First-principles data

Calculations on tetragonal SrCe(AsO4)2 (space group No. 82) with r2SCAN shifted to the HSE06 gap yield a direct absorption edge (α = 1 μm⁻¹) of 2.88 eV, a calculated optical absorption onset relative to E_g of 0.02 eV, a direct absorption edge (α = 10 μm⁻¹) of 2.92 eV, a direct absorption coefficient at 589 nm of 0.00 per μm and an ideal solar conversion efficiency of a 0.5 micron thick PV cell without phonon-assisted absorption of 6.0 %. With r2SCAN+rVV10 shifted to the HSE06 gap, we obtain for monoclinic RbCaTaS4 (space group No. 11) a direct absorption edge (α = 1 μm⁻¹) of 3.68 eV, a calculated optical absorption onset relative to E_g of 0.31 eV, a direct absorption edge (α = 10 μm⁻¹) of 3.82 eV, a direct absorption coefficient at 589 nm of 0.00 per μm and an ideal solar conversion efficiency of a 0.5 micron thick PV cell without phonon-assisted absorption of 0.8 %. Calculations on monoclinic C12H16S2 (space group No. 7) with r2SCAN+rVV10 shifted to the HSE06 gap yield a direct absorption edge (α = 1 μm⁻¹) of 4.81 eV, a calculated optical absorption onset relative to E_g of 0.20 eV, a direct absorption edge (α = 10 μm⁻¹) of 5.96 eV, a direct absorption coefficient at 589 nm of 0.00 per μm and an ideal solar conversion efficiency of a 0.5 micron thick PV cell without phonon-assisted absorption of 0.0 %. With r2SCAN+U+rVV10 shifted to the HSE06 gap, we obtain for trigonal Cs2CaMnBr6 (space group No. 164) a direct absorption edge (α = 1 μm⁻¹) of 4.86 eV, a calculated optical absorption onset relative to E_g of 0.23 eV, a direct absorption edge (α = 10 μm⁻¹) of 5.58 eV, a direct absorption coefficient at 589 nm of 0.00 per μm and an ideal solar conversion efficiency of a 0.5 micron thick PV cell without phonon-assisted absorption of 0.0 %.